## tetragonal ZnAgSrGe₂ in I4̄m2
r²SCAN results
Ge–Ge nearest-neighbor distance: 2.50 angstrom
nearest-neighbour bond length d(Ag–Ge): 2.64 angstrom
nearest-neighbour bond length d(Zn–Ge): 2.64 angstrom
nearest-neighbour bond length d(Sr–Ge): 3.34 angstrom

## monoclinic CrTiAg₂S₄ in P2/m, at the lattice parameters of Na₂TiCrS₄
GGA-PBEsol results
DOS near EF (about ±0.2 eV): 0.460 states/eV per atom
electron spin polarization in an energy window around EF: -40.55 %
maximum spin magnetic moment on a single atom: 2.704 Bohr magnetons

## CeHTe in P-6m2
r²SCAN results
normalized first moment of the occupied Te 5s projected density of states about the VBM: -11.03 eV
Te 5p orbital occupancy per atom: 4.4
normalized first moment of the occupied Te 5p projected density of states about the VBM: -2.58 eV

## orthorhombic Ag₂GeTeS₂ in Imm2, germanium-site vanadium, at the defect's most favorable μ limit
r2SCAN+rVV10 with HSE06 band edges results
formation energy (charge +1, Fermi level at VBM): 1.19 eV
formation energy (charge 0, Fermi level at VBM): 1.17 eV
formation energy (charge -1, Fermi level at VBM): 2.05 eV
formation energy (charge -2, Fermi level at VBM): 3.91 eV

## cubic PtRhFe₄ in F4̄3m
r2SCAN+SOC results
spin-only saturation magnetization μ₀M_s: 1.87 T

## orthorhombic SbN₂F₅ in Immm, (010) surface, 2 F termination above N, from the bulk band edges
r2SCAN+rVV10 results
surface ionization potential: 10.94 eV

## Ag2CdGeTeSe3 in Cm, N on Te's site, in the growth that favours it most
r2SCAN+rVV10 with HSE06 band edges results
formation energy (charge 0, Fermi level at VBM): 3.35 eV
formation energy (charge -1, Fermi level at VBM): 3.38 eV

## monoclinic SnAg₄Mg in C2/m
r²SCAN results
shear modulus G: 24.6 GPa
Young's modulus: 67.0 GPa
Poisson ratio (ν): 0.36
density: 8.58 g cm⁻³
bulk modulus: 82.4 GPa
elastic anisotropy index Aᵁ: 1.8

## trigonal Sn₂Hf₂S₅Se₃ in P3m1
PET-OMat-S+D3(BJ) (machine-learned potential) results
C44: 10.82 GPa
VRH Poisson's ratio: 0.257

## rhombohedral ZrYN₂ in R3̄m
r²SCAN results
current spin polarisation (positive for majority spin): 0.00 %
minimum plasma frequency over all directions: 5.93 eV
ħω_p (largest principal component): 6.37 eV
bulk resistivity times mean free path, ρ0λ: 12.2 10⁻¹⁶ Ω m²
ρ0λ along the optimal transport axis: 11.0 10⁻¹⁶ Ω m²
ρλ along the worst axis: 12.9 10⁻¹⁶ Ω m²

## beta-CuI in P6₃mc
r²SCAN results
refractive index for light polarized perpendicular to the c axis: 2.373
n (E ∥ c): 2.403
observed: CuI (phase not stated): refractive index 2.346 (at 589 nm, cubic form)

## rhombohedral ZnNiY₂O₆ in R3̄, (112̄0) surface, film thickness 10.9 Å
r2SCAN+rVV10 results
surface electron affinity (EA): 5.76 eV

## Pd3NiSe6 in R3, neutral Pd vacancy (site 1 of 3), 30-atom cell, from the pure elements
GGA-PBEsol results
ΔEf: 1.22 eV

## triclinic Na₅H₇Se₄O₁₈ in P1̄
r²SCAN results
bulk modulus B0: 35 GPa

## trigonal ZrLiSe₂ in P3̄m1
r²SCAN results
Re εr at 633 nm wavelength: 7.3
optical dielectric constant (imaginary part, 633 nm): 1.6

## cubic WO₃, valence-band holes
r2SCAN+SOC results
remark: The undoped crystal's own electrons and holes change the coefficient by 10 μV/K or more up to 10¹⁸ per cm³ at 600 K and up to 10²⁰ at 900 K, and the second set's often at heavier doping and lower temperature too. Those values, of which some even have their sign reversed, hang on the gap, and on giving electrons and holes the same relaxation time. r2SCAN usually makes a gap too narrow. HSE06 gives these bands a gap of 1.51 eV
peak relaxation-time-normalized power factor at room temperature: 43 ×10¹⁰ W/(m K² s)
peak relaxation-time-normalized power factor at 600 K: 77 ×10¹⁰ W/(m K² s)
peak relaxation-time-normalized power factor at 900 K: 99 ×10¹⁰ W/(m K² s)